First-principles data

Within r2SCAN, AuSnSb8 (R-3m) is found to have a density of 7.69 g/cm³, a cohesive energy of 2.66 eV/atom and a states at Fermi level of 0.462 per eV per atom. RbCuBr3 (Pbcn) was studied in r2SCAN+rVV10, where its density equals 4.47 g/cm³, its energy above competing phases equals 13 meV/atom and its cohesive energy equals 2.94 eV/atom. Zn2GeTe4 (I-42m) was studied in r2SCAN+rVV10, where its formation energy equals -0.31 eV per atom. Within r2SCAN, HfNi2Al5 (I4/mmm) is found to have a volume of 14.3 Å³ per atom. Within r2SCAN, Ac2AgIn (P4/mmm) is found to have a density of 8.57 g/cm³, a cohesive energy of 3.49 eV/atom and a states at Fermi level of 0.92 per eV per atom. Within HSE06+D3, CoO(OH) (R3m) is found to have a theoretical band gap of 4.13 eV. Within HSE06, ordered Mg0.5Cd0.5Se (P3m1) is found to have a theoretical band gap of 2.40 eV. Within r2SCAN, ordered LaZr0.5Ti0.5O3 (P21/c) is found to have a formation energy of -3.51 eV per atom.